1. monoclinic KZrS2F (P21/m, monoclinic): DFT-r2SCAN electron effective mass along b 0.35 m_0, effective mass of electrons along the crystallographic c axis 4.9 m_0
2. AuBi2Te (R-3m): r²SCAN+rVV10 interband contribution to ε2 at 3 eV 5.7, interband contribution to ε2 at 5 eV 2.8
3. hexagonal PrAgPb (P63mc, hexagonal), mobile electrons: DFT-HSE06 Seebeck coefficient (1e+18 cm⁻³ doping, 600 K) -25 uV/K, Seebeck coefficient (1e+19 cm⁻³ doping, 600 K) -25 uV/K, Seebeck coefficient (1e+20 cm⁻³ doping, 600 K) -28 uV/K, Seebeck coefficient (1e+21 cm⁻³ doping, 600 K) -34 uV/K
4. orthorhombic Ga3AlNAs3 (Pmm2, orthorhombic): r²SCAN+SOC DOS within ~0.2 eV of EF 0.021 states/eV per atom
5. RbEuCr2O8 (C2/m): DFT-r2SCAN Cr–O nearest-neighbor distance 1.60 Å, Eu–O nearest-neighbor distance 2.29 Å, Rb–O nearest-neighbor distance 2.95 Å
6. amorphous Al2O3–BiTi interface: r²SCAN with HSE06 band edges (remark: a learned potential made the glass; doubtful) barrier height ΦBp 4.33 eV
7. Pm-3m HfRu(110)/Pnma GdGaO3(001): r²SCAN+rVV10 with HSE06 band edges (remark: this method failed a lab check: a barrier's change between two metals on one substrate; 4f levels left out) barrier height ΦBn 2.01 eV, barrier height ΦBp 3.81 eV
8. orthorhombic MnIr3Zn2 (Cmmm, orthorhombic): DFT-r2SCAN average Bader charge of Mn 0.99 e, average Bader charge of Ir -0.72 e, average Bader charge of Zn 0.59 e
9. In0.3125Ga0.6875As/In0.375Al0.3125Ga0.3125As on In0.25Al0.75As(001): HSE06 with spin–orbit coupling conduction band offset ΔEc (positive if lower in the first layer) 0.311 eV, valence band offset ΔEv (positive if lower in the second layer) 0.168 eV, theoretical bandgap of the first layer 0.801 eV, theoretical bandgap of the second layer 1.28 eV
10. monoclinic LaSnF7 (P21/c, monoclinic): DFT-r2SCAN average phonon frequency of the La atoms 146 cm^-1, average phonon frequency of the Sn atoms 227 cm^-1, average phonon frequency of the F atoms 277 cm^-1
11. MgMn4O8 (R-3m): r²SCAN+U shifted to the HSE06 gap long-wavelength refractive index 2.31, ε_inf 5.33, refractive index at 589 nm 2.56, birefringence in the long-wavelength limit 0.383, birefringence at 589 nm 0.637, E_onset (direct absorption, α = 1/μm) 2.16 eV
12. α-quartz silica (P3221, trigonal), Ge dopant on a Si site complexed with a S dopant on an O site: DFT-HSE06 (remark: the host may rearrange around Ge_Si–S_O(-2)) pair binding energy (energy cost of separating the pair) for (Ge_{Si}–S_{O})²⁻ from Ge_{Si}⁻ + S_{O}⁰ + e⁻ 1.92 eV
13. TiAl3-type HfGa3: DFT-r2SCAN interband contribution to ε2 at 3 eV 33, interband contribution to ε2 at 5 eV 12
14. TcBr3 (P63/mcm): r²SCAN with spin–orbit coupling magneto-crystalline anisotropy energy density K_MCA 1.25 MJ/m³
15. orthorhombic zirconium digermanide (Cmcm, orthorhombic): DFT-r2SCAN principal component of the electric field gradient at the zirconium site -1.70 ×10²¹ V/m², EFG asymmetry (Zr) 0.32, modulus of the zirconium nuclear quadrupole coupling e²Qq/h 7.24 MHz, highest NQR transition frequency for Zr 2.13 MHz
16. orthorhombic manganese telluride (Cmc21, orthorhombic): AM05+U maximum atom-resolved spin moment 4.452 Bohr magnetons [observed: MnTe (NiAs type, P63/mmc): ordered moment 5 μB (for Mn)]
17. monoclinic TlLa4Cl5 (C2/m, monoclinic): r²SCAN+rVV10 La–Cl nearest-neighbor distance 2.88 Å, Tl–La nearest-neighbor distance 3.11 Å
18. hexagonal InAlO3 (P63/mmc, hexagonal), Si dopant on an Al site: DD-RSH-CAM (+/0) CTL above the VBM 5.50 eV, (+/0) CTL below the CBM 0.04 eV
19. trigonal Ti6Ga2C (P-3m1, trigonal): r²SCAN, for the best-conducting or the mean polarisation (remark: above a zero of ε1 at 0.54 eV that is too damped to count) lowest plasmon energy for the electric field along the most conductive direction or averaged over directions 17.49 eV
20. orthorhombic VNi2P3 (Pmc21, orthorhombic): DFT-r2SCAN density ρ 5.94 g/cc, E_hull (compound itself excluded from the hull) 42 meV per atom, cohesive energy (E_coh) 4.61 eV/atom, DOS(EF) 0.44 per eV per atom
21. monoclinic C2H4K2N2O5 (P21/c, monoclinic), missing H atom, position 4e, fractional coordinates 0.41, 0.15, 1.01, with the crystal's decomposition phases as atomic reservoirs: r²SCAN+rVV10 with HSE06 band edges defect formation energy at the valence band maximum (q = 0) 1.66 eV, defect formation energy at the valence band maximum (q = -1) 4.01 eV
22. SrEuAg2Te2F2 (P4mm): DFT-r2SCAN average volume per atom 22.5 Å³ per atom
23. Pd9Ga2Te (P4/mmm): DFT-r2SCAN L* value 84, a* (CIELAB colour) 0.00, CIELAB b* 1, chroma C* 1
24. tetragonal FePd8 (I4/mmm, tetragonal): DFT-r2SCAN bulk modulus 186 GPa
25. Tl3La2BiTe6 (C2/m): r²SCAN+rVV10 n(Tl 6s) per atom summed over filled states 1.9, occupied Tl 6s band centre relative to the VBM -4.95 eV, n(Tl 6p) per atom summed over filled states 1.1, n(La 5d) per atom summed over filled states 1.8, n(La 4f) per atom summed over filled states 0.2, occupied La 4f band centre relative to the VBM -1.44 eV
26. tetragonal La2MgCu2 (P4/mbm, tetragonal): DFT-r2SCAN n(La 5d) per atom summed over filled states 2.6, EF-referenced center of mass of the occupied La 5d partial DOS -1.77 eV, n(La 4f) per atom summed over filled states 0.2, EF-referenced center of mass of the occupied La 4f partial DOS -1.43 eV, n(Cu 3d) per atom summed over filled states 9.7, EF-referenced center of mass of the occupied Cu 3d partial DOS -3.30 eV
27. orthorhombic ordered Rb0.8K0.2Br (Immm, orthorhombic): r²SCAN+rVV10 energy above hull (E_hull) 5 meV per atom, cohesive energy (E_coh) 3.14 eV/atom, density ρ 3.31 g/cc
28. monoclinic ordered AgGaTe0.5Se1.5 (C2, monoclinic), antisite Ga on the Ag sublattice: DFT-HSE06 (remark: further charges may be stable) (2+/0) CTL above the VBM 0.90 eV, (2+/0) CTL below the CBM 0.47 eV
29. rhombohedral LaHfN2 (R-3m, rhombohedral): r²SCAN, from the optical spectrum plasma frequency of the conduction electrons 5.30 eV
30. cubic beryllium carbide (Fm-3m, cubic): DFT-HSE06 a-axis length 4.306 Å [observed: a = 4.33 Å (CaF2 type)]
31. PrRuSi2 (P21/m): DFT-r2SCAN volume-normalized absorption cross section of a small nanosphere in water (400–700 nm) 13 μm²/μm³, volume-normalized absorption cross section of a small nanosphere in water (700–1350 nm) 6.8 μm²/μm³
32. monoclinic Pd2Cu3Zn4 (C2/m, monoclinic): DFT-r2SCAN principal component of the electric field gradient at the palladium site 3.31 ×10²¹ V/m², EFG asymmetry (Pd) 0.47, modulus of the palladium nuclear quadrupole coupling e²Qq/h 52.9 MHz, highest NQR transition frequency for Pd 15.3 MHz